Simulation summary

| crystal | symmetry | theory | result |
|---|---|---|---|
| BaNi2Sn2 | P4/nmm | DFT (r2SCAN) | unit cell volume (Z = 2) 221.8 Å³ |
| Ge2Sc2Te5 | P-3m1 | DFT (LDA) | unit cell volume 244.2 Å³; number of atoms in the cell 9 |
| ZnWO4 | P2/c | revPBE | unit cell volume (12 atoms) 141.2 Å³ |
| galena (PbS) | - | SevenNet-l3i5 (machine-learned potential) | unit cell volume 217.0 Å³; number of atoms in the cell 8 |
| Ga2AlAs3 | P3m1 | DFT (PBE) | unit cell volume (12 atoms) 284.3 Å³; volume per atom 23.69 Å³ |
| Au4Ba3Ga4 | Immm | DFT (r2SCAN) | unit cell volume (22 atoms) 568.0 Å³ |
| Mg3SSe2 | P-3m1 | DFT (r2SCAN) | unit cell volume 117.1 Å³; number of formula units Z 1 |
| CdHfN2 | R-3m | r2SCAN+rVV10 | unit cell volume (hexagonal axes) 150.6 Å³; number of formula units Z 3 |
| Ba5Se2S2Te | Immm | DFT (PBEsol) | unit cell volume 701.9 Å³; number of atoms in the cell 20 |
| Zn2SnGeO6 | R3 | DFT (LDA) | unit cell volume (hexagonal axes) 307.3 Å³; number of atoms in the cell 30; volume per atom 10.24 Å³ |
| AlAuCdSc | F-43m | PET-OMat-S (machine-learned potential) | unit cell volume (Z = 4) 305.6 Å³; volume per atom 19.10 Å³ |
| CoNb2Ni3 | Cmmm | DFT (PBEsol) | unit cell volume (12 atoms) 150.1 Å³ |